- SmB3O6 (C2/c, monoclinic), at 300 K: r²SCAN 50% thermal conductivity accumulation frequency at 100 nm grain size 113 1/cm, 90% thermal conductivity accumulation frequency at 100 nm grain size 653 1/cm
- Sr5As2P6 (C2/m, monoclinic), at 300 K: r²SCAN+rVV10 50% thermal conductivity accumulation frequency at 100 nm grain size 57 1/cm, 90% thermal conductivity accumulation frequency at 100 nm grain size 126 1/cm
- Mg3WN4 (Pmn21), at 600 K: r²SCAN 50% thermal conductivity accumulation frequency at 100 nm grain size 101 1/cm, 90% thermal conductivity accumulation frequency at 100 nm grain size 276 1/cm
- TeSe3O (P1, triclinic), at 300 K: r²SCAN+rVV10 50% thermal conductivity accumulation frequency at 100 nm grain size 26 1/cm, 90% thermal conductivity accumulation frequency at 100 nm grain size 95 1/cm
- delafossite SmCuO2, at 300 K: r²SCAN 50% thermal conductivity accumulation frequency at 100 nm grain size 61 1/cm, 90% thermal conductivity accumulation frequency at 100 nm grain size 168 1/cm
- CuMnSbS4 (Imma, orthorhombic), at 600 K: r²SCAN 50% thermal conductivity accumulation frequency at 100 nm grain size 49 1/cm, 90% thermal conductivity accumulation frequency at 100 nm grain size 121 1/cm
- SrAc2H4S2 (I4/mmm, tetragonal), at 600 K: r²SCAN 50% thermal conductivity accumulation frequency at 100 nm grain size 66 1/cm, 90% thermal conductivity accumulation frequency at 100 nm grain size 125 1/cm
- CaAu2O4 (I41/a, tetragonal), at 300 K: r²SCAN 50% thermal conductivity accumulation frequency at 100 nm grain size 71 1/cm, 90% thermal conductivity accumulation frequency at 100 nm grain size 180 1/cm
- Pt2Te3 (R-3m, rhombohedral), at 300 K: r²SCAN+rVV10 50% thermal conductivity accumulation frequency at 100 nm grain size 61 1/cm, 90% thermal conductivity accumulation frequency at 100 nm grain size 99 1/cm
- Ba2SrAl2As4 (C2/m, monoclinic), at 300 K: r²SCAN+rVV10 50% thermal conductivity accumulation frequency at 100 nm grain size 56 1/cm, 90% thermal conductivity accumulation frequency at 100 nm grain size 138 1/cm
- Ba5Os3O15Cl (P63cm, hexagonal), at 600 K: r²SCAN 50% thermal conductivity accumulation frequency at 100 nm grain size 31 1/cm, 90% thermal conductivity accumulation frequency at 100 nm grain size 325 1/cm
- Gd3WO6(BO3) (P63, hexagonal), at 600 K: r²SCAN 50% thermal conductivity accumulation frequency at 100 nm grain size 52 1/cm, 90% thermal conductivity accumulation frequency at 100 nm grain size 254 1/cm
- O1-CoO2, at 300 K: r²SCAN+U+rVV10 50% thermal conductivity accumulation frequency at 100 nm grain size 191 1/cm, 90% thermal conductivity accumulation frequency at 100 nm grain size 390 1/cm
- AgAlS2 (Pna21, orthorhombic), at 300 K: r²SCAN 50% thermal conductivity accumulation frequency at 100 nm grain size 45 1/cm, 90% thermal conductivity accumulation frequency at 100 nm grain size 347 1/cm
- La2Te4O11 (C2/c, monoclinic), at 300 K: r²SCAN 50% thermal conductivity accumulation frequency at 100 nm grain size 45 1/cm, 90% thermal conductivity accumulation frequency at 100 nm grain size 232 1/cm
- GaSiTe3 (P-31m, trigonal), at 300 K: r²SCAN+rVV10 50% thermal conductivity accumulation frequency at 100 nm grain size 36 1/cm, 90% thermal conductivity accumulation frequency at 100 nm grain size 86 1/cm
- NdEr3S6 (P21/m, monoclinic), at 300 K: r²SCAN 50% thermal conductivity accumulation frequency at 100 nm grain size 58 1/cm, 90% thermal conductivity accumulation frequency at 100 nm grain size 114 1/cm
- Ba3Mn2S7 (I4/mmm, tetragonal), at 300 K: r²SCAN 50% thermal conductivity accumulation frequency at 100 nm grain size 59 1/cm, 90% thermal conductivity accumulation frequency at 100 nm grain size 196 1/cm
- AlCr5S8 (F-43m, cubic), at 300 K: r²SCAN 50% thermal conductivity accumulation frequency at 100 nm grain size 81 1/cm, 90% thermal conductivity accumulation frequency at 100 nm grain size 204 1/cm
- SrGa2Te4 (Cccm, orthorhombic), at 600 K: r²SCAN+rVV10 50% thermal conductivity accumulation frequency at 100 nm grain size 36 1/cm, 90% thermal conductivity accumulation frequency at 100 nm grain size 97 1/cm
- huntite-type GdCr3(BO3)4, at 600 K: r²SCAN+U 50% thermal conductivity accumulation frequency at 100 nm grain size 117 1/cm, 90% thermal conductivity accumulation frequency at 100 nm grain size 306 1/cm
- Mg4ZnO5 (C2/m, monoclinic), at 600 K: r²SCAN 50% thermal conductivity accumulation frequency at 100 nm grain size 213 1/cm, 90% thermal conductivity accumulation frequency at 100 nm grain size 451 1/cm
- YAgW2O8 (C2/m, monoclinic), at 600 K: r²SCAN 50% thermal conductivity accumulation frequency at 100 nm grain size 100 1/cm, 90% thermal conductivity accumulation frequency at 100 nm grain size 720 1/cm
- Hf3Ni3As4 (I-43d, cubic), at 300 K: r²SCAN 50% thermal conductivity accumulation frequency at 100 nm grain size 50 1/cm, 90% thermal conductivity accumulation frequency at 100 nm grain size 165 1/cm
- Rb2PoSe4 (C2/m, monoclinic), at 300 K: r²SCAN+rVV10 50% thermal conductivity accumulation frequency at 100 nm grain size 35 1/cm, 90% thermal conductivity accumulation frequency at 100 nm grain size 98 1/cm
- olivine-type Ca2SnS4, at 300 K: r²SCAN+rVV10 50% thermal conductivity accumulation frequency at 100 nm grain size 49 1/cm, 90% thermal conductivity accumulation frequency at 100 nm grain size 139 1/cm
- SrTiO3 (P21/m, monoclinic), at 600 K: r²SCAN 50% thermal conductivity accumulation frequency at 100 nm grain size 86 1/cm, 90% thermal conductivity accumulation frequency at 100 nm grain size 578 1/cm
- CsSm2CuSe4 (Cmcm, orthorhombic), at 300 K: r²SCAN+rVV10 50% thermal conductivity accumulation frequency at 100 nm grain size 43 1/cm, 90% thermal conductivity accumulation frequency at 100 nm grain size 88 1/cm
- CaMg5As4 (P-3m1, trigonal), at 600 K: r²SCAN 50% thermal conductivity accumulation frequency at 100 nm grain size 78 1/cm, 90% thermal conductivity accumulation frequency at 100 nm grain size 215 1/cm
- Cu2O3 (R-3c, rhombohedral), at 600 K: r²SCAN 50% thermal conductivity accumulation frequency at 100 nm grain size 131 1/cm, 90% thermal conductivity accumulation frequency at 100 nm grain size 268 1/cm
- Sr4RuO6 (R-3c), at 300 K: r²SCAN 50% thermal conductivity accumulation frequency at 100 nm grain size 79 1/cm, 90% thermal conductivity accumulation frequency at 100 nm grain size 236 1/cm
- triclinic RuP4, at 300 K: r²SCAN 50% thermal conductivity accumulation frequency at 100 nm grain size 126 1/cm, 90% thermal conductivity accumulation frequency at 100 nm grain size 233 1/cm